{"compound": "CsKH2Br4", "space_group": "#97", "method": "r²SCANh", "cell volume [Å³]": 509.3, "number of formula units Z": 2}
{"compound": "ordered Sc0.75Al0.25N", "space_group": "#13", "method": "MACE-MPA-0 (machine-learned potential)", "cell volume (16 atoms) [Å³]": 172.1}